First-principles data

DFT-LDA run on monoclinic NaIn₂Br₃ [C2/m, No. 12], C2 configuration, 50% heteroatomic pairs (remark: doubtful: it includes the strain energy of another functional's geometry) finished: energy relative to the Immm ordering = 0.152 meV atom⁻¹